{"compound": "Nb₉Se", "space_group": "P4/mmm, no. 123", "method": "r2SCAN+rVV10", "theoretical VBM–CBM gap [eV]": 0.00}
{"compound": "CsK2BiF6", "space_group": "Cmmm", "method": "HSE06", "theoretical VBM–CBM gap [eV]": 6.01}
{"compound": "CaInF₃", "space_group": "R3m, no. 160", "method": "DD-r2SCANH with spin-orbit coupling", "theoretical VBM–CBM gap [eV]": 5.31}
{"compound": "BaPb₃F₈", "space_group": "Pm3̄m, no. 221", "method": "HSE06", "theoretical VBM–CBM gap [eV]": 5.89}
{"compound": "GeSe", "system": "sheet", "method": "rSCAN", "remark": "doubtful: it relaxed to a cell whose proportions differ from the given one's by over 8%", "theoretical VBM–CBM gap [eV]": 1.78}
{"compound": "potassium orthomolybdate", "space_group": "C2/m, no. 12", "method": "HSE06", "theoretical VBM–CBM gap [eV]": 5.87}
{"compound": "CsNa₂TaSe₄", "space_group": "I4̄2m, no. 121", "method": "HSE06", "theoretical VBM–CBM gap [eV]": 2.90}
{"compound": "K₆MgSi₈", "space_group": "Pa3̄, no. 205", "method": "r2SCAN", "theoretical VBM–CBM gap [eV]": 2.33}
{"compound": "Na₃Cl₂Br", "space_group": "I4/mmm, no. 139", "system": "(110) plane strained biaxially by +3%", "method": "GW (G0W0 from PBE)", "theoretical VBM–CBM gap [eV]": 7.30}
{"compound": "2H-ScCuO₂", "space_group": "P6₃/mmc, no. 194", "experiment": "ScCuO2 (phase not stated): optical gap 3.3 eV", "method": "HSE06", "theoretical VBM–CBM gap [eV]": 3.69}
{"compound": "RbNa₂Zn₃As₃", "space_group": "P6₃/mmc, no. 194", "method": "HSE06", "theoretical VBM–CBM gap [eV]": 1.16}
{"compound": "Nb2MoPt", "space_group": "Ama2", "method": "r2SCAN", "theoretical VBM–CBM gap [eV]": 0.00}